DFT (r2SCAN) run on TiSn2 (I4/mcm) finished: unit-cell volume = 275.8 Å³, number of atoms in the cell = 12, volume per atom = 22.98 Å³
MS2 run on ZrSc2MgO (P4/mmm, no. 123) finished: unit-cell volume (5 atoms) = 89.42 Å³
LC-ωPBE run on ScSr2SbO6 (R-3, no. 148) finished: unit-cell volume (hexagonal axes) = 386.5 Å³, number of atoms in the cell = 30, volume per atom = 12.88 Å³
MACE-MPA-0 (machine-learned potential) run on AlIn2Sb3 (P3m1, no. 156) finished: unit-cell volume = 203.6 Å³, number of formula units Z = 1
DFT (PBEsol) run on lithium antimony hexafluoride (R-3, no. 148) finished: unit-cell volume (hexagonal axes) = 327.8 Å³, number of formula units Z = 3
r²SCAN+rVV10 run on Ce4AsP3 (Pmmm) finished: unit-cell volume = 209.1 Å³, number of atoms in the cell = 8
r²SCAN+U+rVV10 run on NiAgRbCl6 (P312, no. 149) finished: unit-cell volume (9 atoms) = 252.2 Å³
DFT (PBEsol) run on Cd2Bi2O7 (C2/m) finished: unit-cell volume (22 atoms) = 364.8 Å³, volume per atom = 16.58 Å³
DFT (r2SCAN) run on AgSiAsTe (Pca21, no. 29) finished: unit-cell volume (16 atoms) = 410.4 Å³, volume per atom = 25.65 Å³
MACE-MPA-0 (machine-learned potential) run on HfSi2GeSe8 (Cmm2, no. 35) finished: unit-cell volume (24 atoms) = 566.5 Å³
optB88-vdW run on Al2InN3 (P-3m1, no. 164) finished: unit-cell volume = 59.39 Å³, number of formula units Z = 1
DFT-LDA run on ordered PbS0.8Se0.2 (R-3m, no. 166) finished: unit-cell volume (hexagonal axes, 30 atoms) = 749.6 Å³, volume per atom = 24.99 Å³